Computed values

r2SCAN predicts that Ni72Pt28 glass (remark: a learned potential made the glass) has a vibrational entropy (300 K) of 4.17 k_B per atom and a vibrational zero-point energy of 30.8 meV atom⁻¹.